Simulation summary

LiYbAg2P2 (P-3m1) by r²SCAN+rVV10 => unit-cell volume 103.0 Å³, number of formula units Z 1, volume per atom 17.16 Å³
Lu2H2ClI3 (No. 156) by rVV10 => unit-cell volume 192.0 Å³, number of formula units Z 1